First-principles data

When orthorhombic ZrRhNiCu (Pmmm, #47) is calculated with HSE06, the frequency of the lowest Γ-point optical mode (negative values denote imaginary frequencies) is 146.6 cm-1. We ran r2SCAN+U on Sr2NiV11O22 (Pm) and found that its theoretical smallest valence-to-conduction band separation at the same k-point is 0.37 eV. When Pd2AuZn5 (I4/mmm) is calculated with r2SCAN, the mean imaginary dielectric constant ε₂ due to interband transitions at wavelengths of 800 to 2500 nm is 50. We ran r2SCAN+rVV10 and r2SCAN on orthorhombic indium sesquiselenide (In₂Se₃) (Imm2, #44) (remark: signs depend on the cell's orientation) and found that its piezoelectric polarisation per unit strain, e15 is -0.05 C/m², its piezoelectric polarisation per unit strain, e24 is 0.31 C/m², its piezoelectric polarisation per unit strain, e31 is -0.08 C/m², its piezoelectric polarisation per unit strain, e32 is 0.21 C/m² and its piezoelectric polarisation per unit strain, e33 is 0.03 C/m². When p-type carriers in monoclinic Ge(SO₃)₂ (P2₁/c, #14) is calculated with r2SCAN with spin–orbit coupling (remark: The holes are so heavy that they may hop rather than move in bands, which the calculation assumes), the largest ratio of power factor to scattering time at 300 K is 14 ×10¹⁰ W/(m K² s), the largest ratio of power factor to scattering time at 600 K is 17 ×10¹⁰ W/(m K² s) and the largest ratio of power factor to scattering time at 900 K is 17 ×10¹⁰ W/(m K² s). When KCu4P3 (R-3m) is calculated with MACE-MPA-0 (machine-learned potential), the frequency of the lowest Γ-point optical mode (negative values denote imaginary frequencies) is 67.68 cm-1. When a dilute Si solute in V3GeC (Cmcm) is calculated with r2SCAN (remark: it replaces Ge), the solution enthalpy at the solid solubility limit is 0.15 eV and the solute relaxation volume is -2.0 Å³ per solute atom. When rhombohedral Rb₃Y₃PaSe₈ (R3̄m, #166) is calculated with r2SCAN+rVV10, the magnitude of ms(Pa) with SOC is 0.88 Bohr magnetons. We ran r2SCAN on tetragonal lanthanum copper oxytelluride (LaCuOTe) (P4/nmm, #129) and found that its highest LO frequency of the IR-active modes is 511 cm-1. We ran HSE06 with spin–orbit coupling on electrons in SrGa2S4 (Cccm) and found that its largest ratio of power factor to scattering time at 300 K is 6.9 ×10¹⁰ W/(m K² s), its largest ratio of power factor to scattering time at 600 K is 19 ×10¹⁰ W/(m K² s) and its largest ratio of power factor to scattering time at 900 K is 29 ×10¹⁰ W/(m K² s). When α-Bi₂O₂(SeO₃) is calculated with HSE06, the theoretical smallest valence-to-conduction band separation at the same k-point is 4.23 eV and the theoretical Eg (with SOC) is 3.72 eV. When hexagonal Re₃C (P6₃/mmc, #194) is calculated with r2SCAN, the net magnetization is 0.00 μB per atom. We ran HSE06 with spin–orbit coupling on p-type carriers in trigonal ordered Cd₀.₅Zn₀.₅Se (P3m1, #156) and found that its (S²σ/τ)_max at T = 300 K subject to abs(S) ≥ 100 μV/K is 3.8 ×10¹⁰ W/(m K² s). We ran r2SCAN with HSE06 band edges on a nitrogen atom occupying an oxygen lattice site in orthorhombic monocalcium gallate (CaGa₂O₄) (Pna2₁, #33) (site 4a: 0.09 0.13 0.52) and found that its zero-phonon line energy E_ZPL for capture of a hole by the defect with charge -1 is 2.77 eV, its E_rel (h⁺ capture at q = -1) is 1.22 eV, its average phonon energy for hole capture in charge state -1 is 49 meV, its lower bound to the Huang-Rhys S factor for hole capture at a centre in charge state -1 is 24.7, its classical hole capture barrier (q = -1) is 0.49 eV and its photoluminescence peak energy for radiative recombination of a valence-band hole with the defect in charge state -1 is 1.55 eV. When diffusion of interstitial titanium in 3C-carborundum (net charge +4) is calculated with CCSD(T) embedded in RPA+ (remark: this method missed its lab check), the migration energy Em for 3D transport is 3.75 eV. We ran AM05 on Rh3ReAs4 (Pm) (+2% biaxial strain in the (001) plane) and found that its density of states within about 0.2 eV of the Fermi energy is 0.575 states/eV per atom.